Computed values

crystal & space group & method & states at Fermi level with spin-orbit coupling [per eV per atom] \\
\hline
SnRh$_{4}$Ba$_{2}$Sb$_{3}$ & P$\bar{4}$m2 & r2SCAN & 0.62 \\
WTl$_{2}$Br$_{8}$ & C2/m & r2SCAN+rVV10 & 0.25 \\
Pt$_{8}$YSr$_{3}$ & R3m & r2SCAN & 0.85 \\
InIr$_{2}$RhB & P4/mmm & r2SCAN & 0.59 \\